cubic BBiSc₃ (Pm3̄m, no. 221); DFT-r2SCAN; unit cell volume 102.2 Å³; number of atoms in the cell 5
RuIr8 (I4/mmm); SevenNet-0 (machine-learned potential); volume of the unit cell 260.9 Å³; number of formula units Z 2
LaCuAs2 (P4/nmm); r2SCAN+rVV10; unit-cell volume (Z = 2) 165.0 Å³
rhombohedral bismuth manganese iron oxide Bi₂MnFeO₆ (R3, no. 146); MACE-MPA-0 (machine-learned potential); unit-cell volume (hexagonal axes, 30 atoms) 389.8 Å³
orthorhombic Pb₂S₃Se (Pmc2₁, no. 26); DFT-r2SCAN; volume of the unit cell 296.0 Å³; number of atoms in the cell 12
rhombohedral CK₆Se (R3̄m, no. 166); DFT-PBEsol; cell volume V (hexagonal axes, Z = 3) 1036 Å³
tetragonal intermetallic Y₂Pd₃AgGa₄ (P4̄m2, no. 115); DFT-r2SCAN; unit-cell volume (10 atoms) 186.4 Å³; volume per atom 18.64 Å³
K2Cd2STe2 (C2/m); DFT-r2SCAN; volume of the unit cell 469.8 Å³; number of atoms in the cell 14; volume per atom 33.56 Å³
Cs3CoO3(O3) (C2/m); r2SCAN+U; unit cell volume (Z = 4) 893.2 Å³
tetragonal cadmium mercury sulfide Cd₃Hg₂S₅ (I4̄m2, no. 119); DFT-PBEsol; unit cell volume 502.0 Å³; number of formula units Z 2
Cd4SeS2Te (Pm); TM; conventional cell volume 225.0 Å³; number of atoms in the cell 8
tetragonal intermetallic IrRh (P4/mmm, no. 123); DFT-PBE; cell volume V 28.52 Å³; number of atoms in the cell 2; volume per atom 14.26 Å³
Ti2NbCu6Al3 (P4/mmm); PET-OMat-S (machine-learned potential); volume of the conventional unit cell (12 atoms) 166.9 Å³; volume per atom 13.91 Å³
wurtz-stannite Cu₂MgS₄Si; DFT-PBEsol; cell volume V 292.9 Å³; number of formula units Z 2
cubic thorium (Th) (Fm3̄m, no. 225); DFT-r2SCAN; volume of the conventional unit cell 128.0 Å³; number of atoms in the cell 4; volume per atom 32.01 Å³
TaV2N3 (P31m); r2SCAN+SOC; unit cell volume (Z = 2) 136.3 Å³
cubic hafnium platinum silicide HfPtSi (F4̄3m, no. 216); PET-OMat-S (machine-learned potential); unit cell volume 226.2 Å³; number of atoms in the cell 12
tetragonal intermetallic Mg₃ZrRh₄ (P4/mmm, no. 123); DFT-r2SCAN; unit cell volume (8 atoms) 123.3 Å³
tetragonal intermetallic CdTiGa₂ (P4/mmm, no. 123); DFT (LDA); volume of the conventional unit cell (4 atoms) 63.55 Å³
orthorhombic tridymite (silica) (C222₁, no. 20); Tersoff (force field); unit cell volume (24 atoms) 376.9 Å³; volume per atom 15.70 Å³
cubic cesium copper indium bromide Cs₂CuInBr₆ (Fm3̄m, no. 225); SevenNet-0 (machine-learned potential); volume of the conventional unit cell (40 atoms) 1308 Å³; volume per atom 32.71 Å³
monoclinic La₁₀N₂O₄SSe₇ (Cm, no. 8); DFT-r2SCAN; volume of the unit cell 1135 Å³; number of atoms in the cell 48
tetragonal intermetallic TiNi₂Cu (I4/mmm, no. 139); DFT-r2SCAN; volume of the unit cell 94.16 Å³; number of formula units Z 2
orthorhombic tantalum manganese boride TaMn₂B₄ (Immm, no. 71); DFT-r2SCAN; conventional cell volume (Z = 2) 123.3 Å³; volume per atom 8.810 Å³
CdSn5TeS5 (Cm); DFT-PBEsol; unit-cell volume 590.0 Å³; number of atoms in the cell 24
rhombohedral intermetallic Zr₄V₃Fe₃W₂ (R3̄m, no. 166); DFT-r2SCAN; cell volume V (hexagonal axes) 1180 Å³; number of atoms in the cell 72
monoclinic CN₂NbZr₂ (Cm, no. 8); DFT-PBEsol; unit cell volume 300.3 Å³; number of formula units Z 4
TaN (P63/mmc); DFT-PBEsol; volume of the conventional unit cell (4 atoms) 42.48 Å³
rhombohedral B₂NP (R3m, no. 160); SevenNet-0 (machine-learned potential); conventional cell volume (hexagonal axes) 104.8 Å³; number of atoms in the cell 12
cubic calcium chloride (CaCl₂) (Fm3̄m, no. 225); DFT-r2SCAN; conventional cell volume 300.6 Å³; number of atoms in the cell 12
hexagonal tungsten titanium selenide WTiSe₄ (P6̄m2, no. 187); rev-vdW-DF2; cell volume 127.2 Å³; number of formula units Z 1
KTa2Te4 (Pmm2); r2SCAN+rVV10; cell volume V 216.0 Å³; number of formula units Z 1; volume per atom 30.85 Å³